Computed values

| Compound | Symmetry | Case | Functional | Strain perpendicular to the (0001) plane [%] |
|---|---|---|---|---|
| Ga5AlN3As3 | P3m1, No. 156 | (0001) plane strained biaxially by -1.2% | r2SCAN | 0.614 |
| MgSc2GeO6 | P-3m1, No. 164 | (0001) plane strained biaxially by +1.6% | r2SCAN | -2.953 |